Simulation summary

| Compound | Space group | System | Theory | Remark | Result |
|---|---|---|---|---|---|
| hexagonal close-packed Zn | - | under biaxial strain of +2.4% in the (0001) plane, other dimensions fixed | DFT-r2SCAN | - | ρλ figure of merit for c-axis transport 6.960 10⁻¹⁶ Ω m²; strain energy 12.22 meV/atom; mean in-plane stress (negative in compression) 4.915 GPa |
| DyCo2RuB2 | Cmmm, orthorhombic | (0 1 0)-oriented surface | PET-MAD (on structures that it relaxed, not DFT) | - | activation energy for dissociative chemisorption of N2(g) (ML potential energies and geometries) 0.74 eV; MLIP activation barrier Ea for dissociation of adsorbed N2 at MLIP-optimized geometries 2.13 eV |
| Ni3Si | Pm-3m, cubic | - | DFT-PBEsol | without LO-TO splitting | highest Γ-point phonon frequency 337 cm⁻¹ |
| hcp Hf | P63/mmc, hexagonal | +2% (0001) biaxial strain | AM05 | - | D(E) averaged from about 0.2 eV below to about 0.2 eV above EF 0.763 states/eV per atom; avg. Fermi velocity vF 4.124 10⁵ m/s; strain energy 11.33 meV/atom; mean in-plane stress (negative in compression) 4.158 GPa |